KMnPO4·H2O (Pmn21) was studied in r²SCAN+U (remark: has imaginary modes), where its minimum phonon frequency (negative if imaginary) equals -76 cm^-1, its max. phonon frequency equals 3595 cm^-1 and its maximum longitudinal phonon frequency at the Gamma point equals 3595 cm^-1.